Calculated properties

monoclinic Ta2NbMo3 in C2/m by DFT-r2SCAN → average nearest-neighbor distance around Ta (CN = 14) 2.985 Å